DFT results

With r2SCAN, we obtain for Ti<sub>2</sub>VGa in P4<sub>2</sub>/mmc a cell volume V of 124.3 Å³ and a number of atoms in the cell of 8. Calculations on NiV<sub>2</sub>Se<sub>4</sub>S<sub>2</sub> in C2/m with r2SCAN+rVV10 yield a cell volume V of 337.3 Å³, a number of atoms in the cell of 18 and a volume per atom of 18.74 Å³. Calculations on MgMn<sub>2</sub>NAs in Cmcm with SevenNet-l3i5 (machine-learned potential) yield a cell volume V of 262.4 Å³, a number of atoms in the cell of 20 and a volume per atom of 13.12 Å³. Calculations on O3-LiVO<sub>2</sub> with SCAN yield a cell volume V (hexagonal axes, Z = 3) of 105.5 Å³. Calculations on GaBNAs in P-6m2 with LDA yield a cell volume V (4 atoms) of 62.42 Å³. With r2SCAN+rVV10, we obtain for LiGe<sub>3</sub>SbTe<sub>5</sub> in R3m a cell volume V (hexagonal axes) of 823.2 Å³, a number of atoms in the cell of 30 and a volume per atom of 27.44 Å³. Calculations on Ge<sub>3</sub>CSi<sub>4</sub>O<sub>16</sub> in C2 with r2SCAN yield a cell volume V of 636.5 Å³ and a number of atoms in the cell of 48. Calculations on Ba<sub>2</sub>IrPt<sub>3</sub>Sn<sub>4</sub> in P-4m2 with r2SCAN yield a cell volume V of 239.7 Å³, a number of atoms in the cell of 10 and a volume per atom of 23.97 Å³. With r2SCAN, we obtain for Sc5NbC4 in C2/m a cell volume V of 298.6 Å³ and a number of atoms in the cell of 20. Calculations on W3SeO12 in P4 with PBEsol yield a cell volume V of 202.3 Å³ and a number of atoms in the cell of 16. Calculations on SnGe in Pmma with PET-OMAD-S (machine-learned potential) yield a cell volume V of 114.2 Å³, a number of formula units Z of 2 and a volume per atom of 28.56 Å³. Calculations on CdZnSeTe in Pmm2 with PBE+D3(BJ) yield a cell volume V of 102.0 Å³, a number of formula units Z of 1 and a volume per atom of 25.51 Å³. With r2SCAN, we obtain for Ba6Pt2Ag in R3 a cell volume V (hexagonal axes) of 1265 Å³ and a number of atoms in the cell of 27. Calculations on Hg<sub>2</sub>SeTe in I-42m with PBEsol yield a cell volume V of 1014 Å³, a number of formula units Z of 8 and a volume per atom of 31.68 Å³. With r2SCAN, we obtain for SrCaMoO5 in P212121 a cell volume V (32 atoms) of 453.4 Å³. Calculations on hexagonal BiAlNi3 in P-6m2, no. 187 with PBE yield a cell volume V of 77.73 Å³, a number of formula units Z of 1 and a volume per atom of 15.55 Å³. Calculations on Sc2Se3 in Pnma with AM05 yield a cell volume V of 409.2 Å³ and a number of formula units Z of 4. With r2SCAN, we obtain for Heusler UNi<sub>2</sub>In a cell volume V of 264.7 Å³ and a number of atoms in the cell of 16. With r2SCAN, we obtain for NbRh<sub>2</sub>Fe in P4/mmm a cell volume V of 58.60 Å³ and a number of atoms in the cell of 4. Calculations on double perovskite barium zinc tungstate with PBE+D3 yield a cell volume V (40 atoms) of 539.2 Å³ and a volume per atom of 13.48 Å³. Calculations on CaMn<sub>2</sub>Ge<sub>2</sub> in Fmmm with HSE06 yield a cell volume V of 406.8 Å³ and a number of atoms in the cell of 20. Calculations on β-MoB2 in R-3m with PBE yield a cell volume V (hexagonal axes) of 165.0 Å³ and a number of atoms in the cell of 18. With r2SCAN, we obtain for ordered CoFe<sub>2</sub>Te<sub>0.5</sub>Se<sub>2.5</sub> in Pm a cell volume V (12 atoms) of 272.8 Å³ and a volume per atom of 22.73 Å³. Calculations on Sn4Pb in I4/m with HSE06 yield a cell volume V (Z = 2) of 279.8 Å³. Calculations on Nb<sub>2</sub>MoSi<sub>6</sub> in Immm with PBE yield a cell volume V of 259.7 Å³ and a number of atoms in the cell of 18. Calculations on CaMgPt in Pnma with r2SCAN yield a cell volume V of 259.6 Å³ and a number of formula units Z of 4. Calculations on CoTeO<sub>4</sub> in I4<sub>1</sub>md with HSE06 yield a cell volume V (24 atoms) of 265.2 Å³ and a volume per atom of 11.05 Å³. With rVV10, we obtain for α-ThSi2-type LaSi2 in I41/amd a cell volume V (Z = 4) of 267.0 Å³. With PBEsol, we obtain for In2AlPSb2 in Pm a cell volume V (12 atoms) of 350.2 Å³ and a volume per atom of 29.18 Å³. Calculations on Ni<sub>2</sub>MnGa in I4/mmm with PBE yield a cell volume V (Z = 2) of 97.63 Å³. Calculations on Fe2GeSi in P4/mmm with r2SCAN yield a cell volume V (4 atoms) of 43.65 Å³. With r2SCAN, we obtain for InB<sub>3</sub>N<sub>2</sub>P<sub>2</sub> in Pm a cell volume V (Z = 1) of 124.4 Å³ and a volume per atom of 15.55 Å³.